Compound	Space group	Method	Result
Cs2SeBr6	Fm-3m	r2SCAN+rVV10	unit cell volume (Z = 4) 1218 Å³
Er₂CoGe₆	Cmce	r2SCAN+rVV10	unit cell volume (72 atoms) 1315 Å³